DFT-r2SCAN gives TlBiW₂O₈ (C2/c, monoclinic) an energy above hull of 0.0 meV/atom, a cohesive energy of 5.59 eV/atom, a density of 9.02 g/cm³ and a formation energy with spin-orbit coupling of -1.935 eV/atom.